Simulation summary

Task: estimate the DFT-PBEsol result for Sc₃HfCo₄ [Pmmm] (+1.5% biaxial (001) strain at constant perpendicular cell length).
Answer: magnetic moment 0.17 μ_B/atom

Q: What does rev-vdW-DF2 give for SiICl₂ [P1̄]?
A: The magnetic moment is 0.00 μ_B/atom.

Q: What does DFT-r2SCAN give for Mn₄FeC₂ [C2]?
A: The magnetic moment is 0.50 μ_B/atom.

Q: What does r2SCAN+rVV10 give for TaVW₂S₈ [Pmm2]?
A: The magnetic moment is 0.00 μ_B/atom.

Q: What does r2SCAN+rVV10 give for Rb₄LiPa₃Te₈ [R3̄m]?
A: The magnetic moment is 0.25 μ_B/atom.

Q: What does DFT-PBEsol give for Fe₂Mn₃Pt [P3̄m1] (-3.6% biaxial (0001) strain at constant perpendicular cell length)?
A: The magnetic moment is 1.77 μ_B/atom.

Q: What does r2SCAN+U give for Co₃TeO₈ [R3̄m]?
A: The magnetic moment is 0.08 μ_B/atom.

Task: estimate the DFT-r2SCAN result for CuSiO [P222₁].
Answer: magnetic moment 0.00 μ_B/atom

Task: estimate the r2SCAN+rVV10 result for OsV₂S₆ [P6₃/mcm].
Answer: magnetic moment 0.00 μ_B/atom

Task: estimate the DFT-HSE06 result for vanadium(III) chloride (VCl₃) [R3̄].
Answer: magnetic moment 0.50 μ_B/atom

Task: estimate the DFT-PBEsol result for BaMnWO6 [P312].
Answer: magnetic moment 0.33 μ_B/atom

Q: What does DFT-r2SCAN give for TiGeO₄ [P2/c]?
A: The magnetic moment is 0.00 μ_B/atom.

Task: estimate the r2SCAN+rVV10 result for Ba₆Pd₂Au [C2/m].
Answer: magnetic moment 0.07 μ_B/atom

Q: What does vdW-DF-C09 give for MnCu [Pmmm] ((1,1) superlattice)?
A: The magnetic moment is 0.35 μ_B/atom.

Q: What does DFT-PBEsol give for TiV₂CrN₄ [P2/m]?
A: The magnetic moment is 0.29 μ_B/atom.

Q: What does r2SCAN+D3(BJ) give for Cs4IrS4 [C2/m] (+3% uniaxial strain along [100]) (remark: not the ground state)?
A: The magnetic moment is 0.33 μ_B/atom.

Task: estimate the AM05 result for nickel orthovanadate (Ni₃V₂O₈) [Cmce].
Answer: magnetic moment 0.15 μ_B/atom

Q: What does DFT-r2SCAN give for LiLuNi₂Zn₂ [Cmmm]?
A: The magnetic moment is 0.00 μ_B/atom.

Q: What does r2SCAN+D4 give for chromium(II) fluoride (CrF₂) [P2₁/c]?
A: The magnetic moment is 1.33 μ_B/atom.

Q: What does DFT-PBEsol give for manganese tetraboride (MnB₄) [Pnnm] (+1.5% [001] uniaxial strain, lateral dimensions fixed)?
A: The magnetic moment is 0.11 μ_B/atom.

Q: What does DFT-PBEsol give for HfZrTi₂V₂Ru₂ [P4̄m2] (lattice parameters set to HfZrTi₂Mn₂Ru₂ values)?
A: The magnetic moment is 0.34 μ_B/atom.

Q: What does SCAN give for V₃Se₄ [C2/m]?
A: The magnetic moment is 0.97 μ_B/atom.

Q: What does DFT-r2SCAN give for ZrTiN [Pmmn]?
A: The magnetic moment is 0.00 μ_B/atom.

Q: What does DFT-HSE06 give for TiNbO₄ [I4̄m2] (+1% [001] uniaxial strain)?
A: The magnetic moment is 0.15 μ_B/atom.